BaY3Ru [P63/mmc]
functional: r2SCAN
Vzz at the Ba nucleus: 0.36 ×10²¹ V/m²
electric field gradient asymmetry η at the barium nucleus: 0.00
absolute value of the nuclear quadrupole coupling constant of barium: 2.05 MHz
frequency of the uppermost Ba NQR line: 1.02 MHz
Vzz at the Y nucleus: -5.86 ×10²¹ V/m²
electric field gradient asymmetry η at the yttrium nucleus: 0.49

GaSe [C2/m]
functional: r2SCAN+rVV10
Vzz at the Ga nucleus: -9.00 ×10²¹ V/m²
electric field gradient asymmetry η at the gallium nucleus: 0.24
absolute value of the nuclear quadrupole coupling constant of gallium: 37.2 MHz
frequency of the uppermost Ga NQR line: 18.8 MHz
Vzz at the Se nucleus: -7.85 ×10²¹ V/m²
electric field gradient asymmetry η at the selenium nucleus: 0.19

Ba6Rh2Ag [P-31m]
functional: r2SCAN
Vzz at the Ag nucleus: -0.31 ×10²¹ V/m²
electric field gradient asymmetry η at the silver nucleus: 0.00

LiInSe2 [Pna21]
functional: r2SCAN+rVV10
Vzz at the Li nucleus: 0.014 ×10²¹ V/m²
electric field gradient asymmetry η at the lithium nucleus: 0.49
absolute value of the nuclear quadrupole coupling constant of lithium: 0.013 MHz
frequency of the uppermost Li NQR line: 0.007 MHz
Vzz at the In nucleus: -0.64 ×10²¹ V/m²
electric field gradient asymmetry η at the indium nucleus: 0.71

C6H15Cl3N3Sc [P21/m]
functional: r2SCAN+rVV10
Vzz at the Sc nucleus: 1.36 ×10²¹ V/m²
electric field gradient asymmetry η at the scandium nucleus: 0.12
absolute value of the nuclear quadrupole coupling constant of scandium: 7.22 MHz
frequency of the uppermost Sc NQR line: 1.54 MHz

Mg3Bi [P63/mmc]
functional: r2SCAN
Vzz at the Mg nucleus: -0.54 ×10²¹ V/m²
electric field gradient asymmetry η at the magnesium nucleus: 0.27
absolute value of the nuclear quadrupole coupling constant of magnesium: 2.60 MHz
frequency of the uppermost Mg NQR line: 0.769 MHz
Vzz at the Bi nucleus: 12.4 ×10²¹ V/m²
electric field gradient asymmetry η at the bismuth nucleus: 0.00

CsGdHgSe3 [Cmcm]
functional: r2SCAN+rVV10
Vzz at the Cs nucleus: 5.16 ×10²¹ V/m²
electric field gradient asymmetry η at the cesium nucleus: 0.02
absolute value of the nuclear quadrupole coupling constant of cesium: 0.428 MHz
frequency of the uppermost Cs NQR line: 0.092 MHz
Vzz at the Gd nucleus: 7.17 ×10²¹ V/m²

Y5Co2Zn [I4/mcm]
functional: r2SCAN
Vzz at the Co nucleus: 1.81 ×10²¹ V/m²
electric field gradient asymmetry η at the cobalt nucleus: 0.19
absolute value of the nuclear quadrupole coupling constant of cobalt: 18.4 MHz
frequency of the uppermost Co NQR line: 3.93 MHz
Vzz at the Zn nucleus: 0.18 ×10²¹ V/m²
electric field gradient asymmetry η at the zinc nucleus: 0.00

Ca(AsF6)2 [P-4m2]
functional: r2SCAN+rVV10
Vzz at the Ca nucleus: -0.69 ×10²¹ V/m²
electric field gradient asymmetry η at the calcium nucleus: 0.00
absolute value of the nuclear quadrupole coupling constant of calcium: 0.685 MHz
frequency of the uppermost Ca NQR line: 0.147 MHz
Vzz at the As nucleus: 1.93 ×10²¹ V/m²
electric field gradient asymmetry η at the arsenic nucleus: 0.60

Ca2LaSn [P4/mmm]
functional: r2SCAN
Vzz at the Sn nucleus: 8.42 ×10²¹ V/m²
electric field gradient asymmetry η at the tin nucleus: 0.00

ordered Mg0.25Hg0.25Cd0.5S [I-42m]
functional: r2SCAN+rVV10
Vzz at the Mg nucleus: -0.113 ×10²¹ V/m²
electric field gradient asymmetry η at the magnesium nucleus: 0.00
absolute value of the nuclear quadrupole coupling constant of magnesium: 0.543 MHz
frequency of the uppermost Mg NQR line: 0.163 MHz
Vzz at the Cd nucleus: -0.65 ×10²¹ V/m²
electric field gradient asymmetry η at the cadmium nucleus: 0.00

Sc2AuZn [P4/mmm]
functional: r2SCAN
Vzz at the Sc nucleus: -1.62 ×10²¹ V/m²
electric field gradient asymmetry η at the scandium nucleus: 0.84
absolute value of the nuclear quadrupole coupling constant of scandium: 8.64 MHz
frequency of the uppermost Sc NQR line: 1.71 MHz
Vzz at the Zn nucleus: -2.24 ×10²¹ V/m²
electric field gradient asymmetry η at the zinc nucleus: 0.00

C15H14INO [P21]
functional: r2SCAN+rVV10
Vzz at the O nucleus: 17.5 ×10²¹ V/m²
electric field gradient asymmetry η at the oxygen nucleus: 0.73
absolute value of the nuclear quadrupole coupling constant of oxygen: 10.8 MHz
frequency of the uppermost O NQR line: 3.00 MHz
Vzz at the N nucleus: -8.42 ×10²¹ V/m²
electric field gradient asymmetry η at the nitrogen nucleus: 0.05

BaY2GeN4 [Cmcm]
functional: r2SCAN
Vzz at the Ge nucleus: -12.6 ×10²¹ V/m²
electric field gradient asymmetry η at the germanium nucleus: 0.14
absolute value of the nuclear quadrupole coupling constant of germanium: 59.8 MHz
frequency of the uppermost Ge NQR line: 9.95 MHz

Y3Ag2Ga4 [C2/m]
functional: r2SCAN
Vzz at the Ag nucleus: 14.6 ×10²¹ V/m²
electric field gradient asymmetry η at the silver nucleus: 0.08

YMgCo [C2/m]
functional: r2SCAN
Vzz at the Co nucleus: -4.23 ×10²¹ V/m²
electric field gradient asymmetry η at the cobalt nucleus: 0.00
absolute value of the nuclear quadrupole coupling constant of cobalt: 42.9 MHz
frequency of the uppermost Co NQR line: 9.20 MHz

Hf4Co2IrCu [R-3m]
functional: r2SCAN
Vzz at the Co nucleus: 0.08 ×10²¹ V/m²
electric field gradient asymmetry η at the cobalt nucleus: 0.00
absolute value of the nuclear quadrupole coupling constant of cobalt: 0.808 MHz
frequency of the uppermost Co NQR line: 0.173 MHz
Vzz at the Cu nucleus: -0.20 ×10²¹ V/m²
electric field gradient asymmetry η at the copper nucleus: 0.00

Au2VBr6 [C2/c]
functional: r2SCAN+U+rVV10
Vzz at the V nucleus: 5.52 ×10²¹ V/m²
electric field gradient asymmetry η at the vanadium nucleus: 0.39
absolute value of the nuclear quadrupole coupling constant of vanadium: 6.94 MHz
frequency of the uppermost V NQR line: 1.46 MHz

Li2PbSiSe4 [Cm]
functional: r2SCAN
Vzz at the Li nucleus: 0.163 ×10²¹ V/m²
electric field gradient asymmetry η at the lithium nucleus: 0.03
absolute value of the nuclear quadrupole coupling constant of lithium: 0.158 MHz
frequency of the uppermost Li NQR line: 0.079 MHz
Vzz at the Pb nucleus: -3.82 ×10²¹ V/m²
electric field gradient asymmetry η at the lead nucleus: 0.53

SrMgAuZn2 [Imm2]
functional: r2SCAN
Vzz at the Sr nucleus: 3.95 ×10²¹ V/m²
electric field gradient asymmetry η at the strontium nucleus: 0.06
absolute value of the nuclear quadrupole coupling constant of strontium: 29.1 MHz
frequency of the uppermost Sr NQR line: 4.85 MHz
Vzz at the Mg nucleus: 0.48 ×10²¹ V/m²
electric field gradient asymmetry η at the magnesium nucleus: 0.87

Y2Ru3Ge [R-3m]
functional: r2SCAN
Vzz at the Y nucleus: -1.24 ×10²¹ V/m²
electric field gradient asymmetry η at the yttrium nucleus: 0.00
Vzz at the Ru nucleus: 6.41 ×10²¹ V/m²
electric field gradient asymmetry η at the ruthenium nucleus: 0.92
absolute value of the nuclear quadrupole coupling constant of ruthenium: 71.3 MHz
frequency of the uppermost Ru NQR line: 19.1 MHz

Y2Be2FeSi2O10 [P21/c]
functional: r2SCAN+U
Vzz at the Y nucleus: 7.44 ×10²¹ V/m²
electric field gradient asymmetry η at the yttrium nucleus: 0.57
Vzz at the Be nucleus: -0.30 ×10²¹ V/m²
electric field gradient asymmetry η at the beryllium nucleus: 0.05
absolute value of the nuclear quadrupole coupling constant of beryllium: 0.386 MHz
frequency of the uppermost Be NQR line: 0.193 MHz

Mn3O5(OH) [Cm]
functional: r2SCAN+U
Vzz at the H nucleus: 3.58 ×10²¹ V/m²
electric field gradient asymmetry η at the hydrogen nucleus: 0.03
absolute value of the nuclear quadrupole coupling constant of hydrogen: 0.247 MHz
frequency of the uppermost H NQR line: 0.187 MHz

CaNiH3BP2O10 [C2/c]
functional: r2SCAN+U
Vzz at the P nucleus: 2.90 ×10²¹ V/m²
electric field gradient asymmetry η at the phosphorus nucleus: 0.75